Task: estimate the PET-OMAD-S (machine-learned potential) result for fcc zirconium.
Answer: unit cell volume 88.84 Å³ and number of atoms in the cell 4

Task: estimate the DFT-PBE result for lanthanum orthotantalate (LaTaO4) in P-4m2.
Answer: volume of the unit cell 76.74 Å³ and number of atoms in the cell 6

Q: What does DFT-HSE06 give for LaPd in Cmcm?
A: The unit cell volume (8 atoms) is 206.4 Å³ and the volume per atom is 25.80 Å³.

Q: What does HSE06+D3(BJ) give for ScIBr in P21/m?
A: The unit-cell volume is 166.3 Å³, the number of formula units Z is 2 and the volume per atom is 27.72 Å³.

Task: estimate the DFT-r2SCAN result for LuCu3Mn4O12 in Im-3.
Answer: unit cell volume 376.0 Å³, number of atoms in the cell 40 and volume per atom 9.400 Å³

Task: estimate the PET-OMat-S (machine-learned potential) result for AuCuSb in Pmm2.
Answer: unit cell volume 114.3 Å³ and number of atoms in the cell 6

Q: What does DFT-r2SCAN give for CsCl-type DyAl?
A: The unit cell volume (2 atoms) is 46.79 Å³.

Task: estimate the DFT-r2SCAN result for ErHfN2 in P63/mmc.
Answer: cell volume 100.9 Å³, number of formula units Z 2 and volume per atom 12.61 Å³

Q: What does PBE+U give for LiCoMnF6 in P321?
A: The unit cell volume is 305.1 Å³ and the number of formula units Z is 3.

Task: estimate the DFT-HSE06 result for Bi3SbS6 in P21/m.
Answer: conventional cell volume 542.2 Å³ and number of atoms in the cell 20

Q: What does rev-vdW-DF2 give for molybdic anhydride-II in P21/m?
A: The unit cell volume (Z = 2) is 102.1 Å³ and the volume per atom is 12.76 Å³.

Task: estimate the DFT-PBEsol result for VCuPd2 in P4/mmm.
Answer: unit cell volume (4 atoms) 53.31 Å³